First-principles data

MS-PBEl run on CN (F-43m) finished: conventional cell volume (Z = 4) = 49.89 Å³